Simulation summary

Compound	Symmetry	Case	Functional	Remark	ΔH_f [eV per atom]	measured
ZrAl4C4	No. 164	-	r²SCAN	-	-0.39	-
BiTi4S8	No. 5	-	r²SCAN	-	-1.33	-
Pt2GaP	No. 31	-	r²SCAN	-	-0.56	-
BaSc2Te4O12	No. 2	-	r²SCAN	-	-2.15	-
ZrTiVO6	No. 33	-	r2SCAN+U	-	-3.18	-
Y4SiPTeSe	No. 74	ordered C2/m structure with 100% unlike-atom pairs	SevenNet-0 (machine-learned potential)	-	-1.39	-
K2Cu2HfTe4	No. 12	-	r2SCAN+rVV10	-	-0.83	-
PrZn2	No. 74	-	r²SCAN	-	-0.40	-
zincochromite (ZnCr2O4)	-	-	r2SCAN0	-	-2.44	formation enthalpy -1554 kJ/mol (298 K)
YNiSn	Pnma	-	r²SCAN	-	-0.71	-
Rb3Cs3Cd6AsP5	No. 157	-	PBEsol	-	-0.33	-
CsKCa2As2	P4mm	-	SCAN	doubtful: it includes the strain energy of another functional's geometry	-0.99	-
Mo6As5P	No. 189	-	SCAN+rVV10	-	-0.32	-
ScZnAlO4	No. 74	-	r²SCAN	-	-2.99	-
Gd3InO	Pm-3m	-	MACE-MPA-0 (machine-learned potential)	-	-1.48	-
AgCd2InS4	No. 31	-	r2SCAN+rVV10	-	-0.67	-
Ta2CSn	No. 166	-	MACE-MPA-0 (machine-learned potential)	-	-0.41	-
Ni2CuAl4	No. 166	-	HSE06	doubtful: it includes the strain energy of another functional's geometry	-0.52	-
Nb2MoSe2S4	No. 8	-	r2SCAN+rVV10	-	-1.07	-
TbWN3	No. 45	-	r²SCAN	-	-1.18	-
C13H14O2S2	No. 2	-	r2SCAN+rVV10	-	-0.12	-
Ag3InO6	No. 12	-	r²SCAN	-	-0.47	-
Cd2PbSiAs4	No. 121	-	PBEsol	-	0.01	-
BaSrAu	No. 61	-	r²SCAN	-	-0.57	-